- CaSnTeO₆ in #149: Boltzmann equation in r2SCAN max/min LTC anisotropy at 300 K (DFT-r2SCAN + BTE) 2.41, lowest directional κ_L at 300 K (r2SCAN, phonon BTE) 5.20 W/mK, mode-averaged phonon linewidth normalized by frequency at 300 K with the r2SCAN meta-GGA 0.9 %, isotropic average of the lattice thermal conductivity tensor at 300 K (Boltzmann transport, r2SCAN meta-GGA) 10.10 W/mK
- AgZn₂AlTe₄ in #121: Boltzmann equation in r2SCAN+rVV10 max/min LTC anisotropy at 300 K (DFT-r2SCAN + BTE) 1.15, lowest directional κ_L at 300 K (r2SCAN, phonon BTE) 4.08 W/mK, r2SCAN+vdW average phonon linewidth-to-frequency ratio at 300 K 1.4 %, isotropic average of the lattice thermal conductivity tensor at 300 K (Boltzmann transport, r2SCAN meta-GGA) 4.47 W/mK
- AgIn2AsTe2 in I-4m2: Boltzmann equation in r2SCAN+rVV10 max/min LTC anisotropy at 300 K (DFT-r2SCAN + BTE) 1.88, lowest directional κ_L at 300 K (r2SCAN, phonon BTE) 1.22 W/mK, r2SCAN+vdW average phonon linewidth-to-frequency ratio at 300 K 4.7 %, isotropic average of the lattice thermal conductivity tensor at 300 K (Boltzmann transport, r2SCAN meta-GGA) 1.95 W/mK